{"compound": "Re(0001) on zircon-structured ZrSiO4(100)", "method": "r2SCAN+rVV10 with HSE06 band edges", "Schottky barrier to the conduction band [eV]": 2.15}